Computed values

When Ga3CrTe6 [P2_1/m] is calculated with r²SCAN+rVV10, the unit cell volume (Z = 2) is 606.0 Å³.

We ran r2SCAN on Ag4Pt5 [I4/mmm] and found that its unit cell volume is 288.9 Å³, its number of atoms in the cell is 18 and its volume per atom is 16.05 Å³.

We ran r2SCAN on Ba2InSnAs [P21/m] and found that its cell volume is 354.1 Å³, its number of formula units Z is 2 and its volume per atom is 35.41 Å³.

We ran PBEsol on alpha-strontium manganite [P6_3/mmc] (remark: not the ground state) and found that its cell volume V is 230.7 Å³ and its number of formula units Z is 4.